First-principles data

rhombohedral Ca4GeSi in R-3m by r2SCAN meta-GGA → incompressibility 39 GPa
Nb2Ru3Al in Cmmm by r2SCAN meta-GGA → formation energy -0.52 eV per atom
scheelite-type CaWO4 by r2SCAN meta-GGA → phonon cutoff frequency 931 cm^-1, centroid of the phonon DOS 375 cm^-1, Debye temperature ΘD based on the mean phonon frequency ⟨ω⟩ 719 K, widest phononic band gap 328 cm^-1, E_ZPE 69.7 meV/atom, constant-volume specific heat capacity at 298 K 0.389 J/(g K); vs expt.: Debye temperature = 355 K
AgAu7Al2 in I4/mmm by r2SCAN meta-GGA → Ag 4d projected DOS at the Fermi level (states/eV per Ag atom) 0.046, Au 5d projected DOS at the Fermi level (states/eV per Au atom) 0.083, Al 3p projected DOS at the Fermi level (states/eV per Al atom) 0.45
tetragonal TiNb5Fe4Pd2 in I4/mmm by r2SCAN meta-GGA → formation energy -0.04 eV per atom
tetragonal Sc2Ge2O7 in P43212 by r2SCAN meta-GGA → static dielectric constant κ 13.2
Mg2Ag3In in Cmmm, (010) surface, 13.9 Å film by DFT (PBEsol) → mean density of states in a window of roughly ±0.2 eV centred on EF 0.330 states/eV per atom
NiRu5Al6 in Immm by r2SCAN meta-GGA → Ni 3d projected DOS at the Fermi level (states/eV per Ni atom) 0.51, Ru 4d projected DOS at the Fermi level (states/eV per Ru atom) 1.22, Al 3p projected DOS at the Fermi level (states/eV per Al atom) 0.14